At the r2SCAN meta-GGA level, Co2InMg2 (#127) shows an energy above the convex hull of 160 meV per atom, a cohesive energy of 2.97 eV/atom and a mass density of 5.53 g/cm³.
At the r2SCAN meta-GGA level, Ca2Sc2Si2O (I4/mmm) (at 600 K) shows a phonon frequency at 50% of cumulative κ_lat (grain size 100 nm) of 96 cm^-1 and a phonon frequency at 90% of cumulative κ_lat (grain size 100 nm) of 249 cm^-1.